r2SCAN shifted to the HSE06 gap with spin–orbit coupling run on Ba5BiO2Sb (space group P4/mmm) finished: calculated optical absorption onset relative to Eg = 0.19 eV, direct absorption edge (α = 10 μm⁻¹) = 1.99 eV, α at 589 nm (direct transitions only) = 11 per μm, ideal PCE at 0.5 μm absorber thickness (direct transitions only) = 14.9 %
r2SCAN+rVV10 shifted to the HSE06 gap run on Cl6S4Zr (space group P-1) finished: calculated optical absorption onset relative to Eg = 0.03 eV, direct absorption edge (α = 10 μm⁻¹) = 2.41 eV, α at 589 nm (direct transitions only) = 0.00 per μm, ideal PCE at 0.5 μm absorber thickness (direct transitions only) = 17.4 %
r2SCAN+rVV10 shifted to the HSE06 gap run on Ge2K3PaSe6 (space group C2/m) finished: calculated optical absorption onset relative to Eg = 0.47 eV, direct absorption edge (α = 10 μm⁻¹) = 2.96 eV, α at 589 nm (direct transitions only) = 0.00 per μm, ideal PCE at 0.5 μm absorber thickness (direct transitions only) = 9.4 %
r2SCAN+rVV10 shifted to the HSE06 gap run on BiS2 (space group C2/m) finished: calculated optical absorption onset relative to Eg = 0.23 eV, direct absorption edge (α = 10 μm⁻¹) = 2.18 eV, α at 589 nm (direct transitions only) = 7.1 per μm, ideal PCE at 0.5 μm absorber thickness (direct transitions only) = 20.8 %
r2SCAN shifted to the HSE06 gap run on BiNa4Pu3S8 (space group R-3m) finished: calculated optical absorption onset relative to Eg = 0.05 eV, direct absorption edge (α = 10 μm⁻¹) = 3.01 eV, α at 589 nm (direct transitions only) = 0.00 per μm, ideal PCE at 0.5 μm absorber thickness (direct transitions only) = 9.3 %
r2SCAN shifted to the HSE06 gap run on Ca3InN3 (space group Cmcm) finished: calculated optical absorption onset relative to Eg = 0.05 eV, direct absorption edge (α = 10 μm⁻¹) = 2.00 eV, α at 589 nm (direct transitions only) = 12 per μm, ideal PCE at 0.5 μm absorber thickness (direct transitions only) = 27.5 %
r2SCAN+U shifted to the HSE06 gap run on CaLa3Mn4O10 (space group Pc) finished: calculated optical absorption onset relative to Eg = 0.20 eV, direct absorption edge (α = 10 μm⁻¹) = 2.01 eV, ideal PCE at 0.5 μm absorber thickness (direct transitions only) = 19.7 %
r2SCAN+rVV10 shifted to the HSE06 gap run on Br9Cd2Cs3Pb (space group P-3m1) finished: calculated optical absorption onset relative to Eg = 1.15 eV, direct absorption edge (α = 10 μm⁻¹) = 3.60 eV, α at 589 nm (direct transitions only) = 0.00 per μm, ideal PCE at 0.5 μm absorber thickness (direct transitions only) = 1.2 %
r2SCAN shifted to the HSE06 gap with spin–orbit coupling run on IOPaSe (space group R3m) finished: calculated optical absorption onset relative to Eg = 0.15 eV, direct absorption edge (α = 10 μm⁻¹) = 1.84 eV, α at 589 nm (direct transitions only) = 18 per μm, ideal PCE at 0.5 μm absorber thickness (direct transitions only) = 27.9 %
r2SCAN shifted to the HSE06 gap run on AsLiSe2 (space group P1) finished: calculated optical absorption onset relative to Eg = 0.12 eV, direct absorption edge (α = 10 μm⁻¹) = 2.12 eV, α at 589 nm (direct transitions only) = 9.7 per μm, ideal PCE at 0.5 μm absorber thickness (direct transitions only) = 28.3 %
r2SCAN+rVV10 shifted to the HSE06 gap run on Rb6InP3 (space group P1) finished: calculated optical absorption onset relative to Eg = 0.19 eV, direct absorption edge (α = 10 μm⁻¹) = 2.16 eV, α at 589 nm (direct transitions only) = 8.5 per μm, ideal PCE at 0.5 μm absorber thickness (direct transitions only) = 27.3 %
r2SCAN shifted to the HSE06 gap run on Cs3NaSi4 (space group Cmcm) finished: calculated optical absorption onset relative to Eg = 0.29 eV, direct absorption edge (α = 10 μm⁻¹) = 2.47 eV, α at 589 nm (direct transitions only) = 0.91 per μm, ideal PCE at 0.5 μm absorber thickness (direct transitions only) = 17.0 %
r2SCAN+rVV10 shifted to the HSE06 gap run on InLaMnSe3 (space group Cmcm) finished: calculated optical absorption onset relative to Eg = 0.24 eV, direct absorption edge (α = 10 μm⁻¹) = 2.68 eV, α at 589 nm (direct transitions only) = 0.11 per μm, ideal PCE at 0.5 μm absorber thickness (direct transitions only) = 16.5 %
r2SCAN+rVV10 shifted to the HSE06 gap run on EuI8Sn3 (space group R-3m) finished: calculated optical absorption onset relative to Eg = 0.47 eV, direct absorption edge (α = 10 μm⁻¹) = 4.45 eV, α at 589 nm (direct transitions only) = 0.00 per μm, ideal PCE at 0.5 μm absorber thickness (direct transitions only) = 8.2 %
r2SCAN shifted to the HSE06 gap with spin–orbit coupling run on AgBiCs2 (space group Cmcm) finished: calculated optical absorption onset relative to Eg = 0.38 eV, direct absorption edge (α = 10 μm⁻¹) = 1.80 eV, α at 589 nm (direct transitions only) = 26 per μm, ideal PCE at 0.5 μm absorber thickness (direct transitions only) = 22.4 %
r2SCAN+rVV10 shifted to the HSE06 gap run on Ba2BiGaO (space group P2_1/m) finished: calculated optical absorption onset relative to Eg = 0.23 eV, direct absorption edge (α = 10 μm⁻¹) = 1.48 eV, α at 589 nm (direct transitions only) = 33 per μm, ideal PCE at 0.5 μm absorber thickness (direct transitions only) = 9.1 %
r2SCAN+rVV10 shifted to the HSE06 gap run on In2Te2S (space group I41md) finished: calculated optical absorption onset relative to Eg = 0.06 eV, direct absorption edge (α = 10 μm⁻¹) = 3.00 eV, α at 589 nm (direct transitions only) = 2.4 per μm, ideal PCE at 0.5 μm absorber thickness (direct transitions only) = 22.7 %
r2SCAN+rVV10 shifted to the HSE06 gap run on Tl2Au2P2Se6 (space group C2/m) finished: calculated optical absorption onset relative to Eg = 0.54 eV, direct absorption edge (α = 10 μm⁻¹) = 2.67 eV, α at 589 nm (direct transitions only) = 0.53 per μm, ideal PCE at 0.5 μm absorber thickness (direct transitions only) = 14.9 %
r2SCAN+rVV10 shifted to the HSE06 gap run on Br2Cl2Np (space group Cmmm) finished: calculated optical absorption onset relative to Eg = 0.32 eV, direct absorption edge (α = 10 μm⁻¹) = 3.67 eV, α at 589 nm (direct transitions only) = 0.00 per μm, ideal PCE at 0.5 μm absorber thickness (direct transitions only) = 5.2 %
r2SCAN shifted to the HSE06 gap with spin–orbit coupling run on BiK2Rb4Sb (space group P-6m2) finished: calculated optical absorption onset relative to Eg = 0.24 eV, direct absorption edge (α = 10 μm⁻¹) = 1.53 eV, α at 589 nm (direct transitions only) = 24 per μm, ideal PCE at 0.5 μm absorber thickness (direct transitions only) = 4.4 %
r2SCAN shifted to the HSE06 gap run on SmTbY2N4 (space group P2/m) (remark: 4f levels left out) finished: calculated optical absorption onset relative to Eg = 0.28 eV, direct absorption edge (α = 10 μm⁻¹) = 1.32 eV, α at 589 nm (direct transitions only) = 21 per μm, ideal PCE at 0.5 μm absorber thickness (direct transitions only) = 23.6 %
r2SCAN+rVV10 shifted to the HSE06 gap run on Br2Te2Zr (space group C2/m) finished: calculated optical absorption onset relative to Eg = 0.74 eV, direct absorption edge (α = 10 μm⁻¹) = 2.05 eV, ideal PCE at 0.5 μm absorber thickness (direct transitions only) = 13.5 %
r2SCAN+rVV10 shifted to the HSE06 gap run on PS2Se2Y (space group P-1) finished: calculated optical absorption onset relative to Eg = 0.14 eV, direct absorption edge (α = 10 μm⁻¹) = 3.59 eV, α at 589 nm (direct transitions only) = 0.00 per μm, ideal PCE at 0.5 μm absorber thickness (direct transitions only) = 10.3 %
r2SCAN shifted to the HSE06 gap run on Pr2S5U (space group Pnma) (remark: 4f levels left out) finished: calculated optical absorption onset relative to Eg = 0.18 eV, direct absorption edge (α = 10 μm⁻¹) = 3.44 eV, α at 589 nm (direct transitions only) = 2.2 per μm, ideal PCE at 0.5 μm absorber thickness (direct transitions only) = 25.7 %